Formula; Space group; Functional; Remark; Result
Y₂ZrO₅; Cmcm; r²SCAN; -; "unit cell volume (Z = 4) 500.5 Å³; volume per atom 15.64 Å³"
MnCu₃; Cmmm; SevenNet-0 (machine-learned potential); not the ground state; "cell volume V 99.18 Å³; number of formula units Z 2; volume per atom 12.40 Å³"
Li₂Cu₂MgSi₄O₁₂; P1̄; r²SCAN+U; -; "cell volume 214.8 Å³; number of atoms in the cell 21"
SrMgS₂; R3̄m; PW91; -; "unit cell volume (hexagonal axes) 270.1 Å³; number of formula units Z 3"
GaSeBr; P2₁/m; r²SCAN+D3(BJ); -; "volume of the unit cell (Z = 2) 169.8 Å³; volume per atom 28.30 Å³"
La₄Te₃S₅; P2; GAM; -; "volume of the unit cell 335.4 Å³; number of formula units Z 1; volume per atom 27.95 Å³"
LiPd2B; R-3m; r²SCAN; -; "unit cell volume (hexagonal axes) 165.2 Å³; number of atoms in the cell 12; volume per atom 13.77 Å³"
TbNi₃B₂; P6/mmm; r²SCAN; -; "cell volume (6 atoms) 66.30 Å³; volume per atom 11.05 Å³"
Ta2TiCo9; P-3m1; GGA-PBEsol; -; "unit-cell volume 136.4 Å³; number of formula units Z 1"
SrRu₂Si; P2₁/m; r²SCAN; -; "volume of the unit cell 1811 Å³; number of atoms in the cell 80"
Mo₂Pd; C2/m; r²SCAN; -; "unit cell volume 648.5 Å³; number of atoms in the cell 42"
MgTiO3; P4mm; vdW-DF2; -; "cell volume V (Z = 1) 67.31 Å³; volume per atom 13.46 Å³"
KSe₈; I4/mmm; LDA; -; "unit-cell volume 556.0 Å³; number of formula units Z 2"
CsHgN3O6; R3; HSE; -; unit cell volume (hexagonal axes, Z = 3) 524.5 Å³
hexagonal MnPtGa; P6₃/mmc; GGA-PBE; -; unit-cell volume (Z = 2) 90.54 Å³
Cs₂TlSrBr₅; I4/mcm; r²SCAN; -; cell volume (36 atoms) 1484 Å³
Pt₅Se₂; C2/c; r²SCAN; -; "unit cell volume (Z = 4) 499.8 Å³; volume per atom 17.85 Å³"
MgZr2SnO6; P21/c; r²SCAN+rVV10; -; "unit-cell volume 1012 Å³; number of formula units Z 8"
Ag₂SnGeTe₄; Fmm2; vdW-DF2; -; "conventional cell volume 1194 Å³; number of formula units Z 4"
BaHfP₂; R3̄m; r²SCAN; -; "volume of the conventional unit cell (hexagonal axes) 294.9 Å³; number of atoms in the cell 12; volume per atom 24.57 Å³"
H₄ScNF₄; I4/mcm; PBE+D3(BJ); -; "volume of the conventional unit cell 409.3 Å³; number of formula units Z 4"
ScPt₂Zn; I4/mmm; r²SCAN; -; unit cell volume (Z = 2) 125.0 Å³
KLiSO₄; R3; HSE; -; "unit cell volume (hexagonal axes) 313.9 Å³; number of formula units Z 3"
LaY₂In₃; P4/mmm; HSE; -; "volume of the conventional unit cell (Z = 1) 167.4 Å³; volume per atom 27.91 Å³"
BaCdPt; P4/nmm; PET-OMAD-S (machine-learned potential); -; volume of the unit cell (Z = 2) 157.1 Å³
CaScCuTe₃; Cmcm; GGA-PBEsol; -; "unit cell volume 610.9 Å³; number of atoms in the cell 24"
Ga3AlIn2N6; P31m; GFN1-xTB (tight binding); -; conventional cell volume (Z = 1) 169.0 Å³
KBPO₄F; Cc; r²SCAN; -; "cell volume V 411.5 Å³; number of formula units Z 4"
Nb₂VSn; Ama2; GGA-PBE; -; cell volume V (16 atoms) 283.4 Å³
TiSi4C5; Imm2; GGA-PBEsol; -; "volume of the unit cell 216.6 Å³; number of formula units Z 2"
ScHf₃C₂S₂; P3m1; r²SCAN; -; unit cell volume (8 atoms) 119.4 Å³
Sr₂IrGe; R3m; HSE; -; unit cell volume (hexagonal axes, Z = 3) 400.8 Å³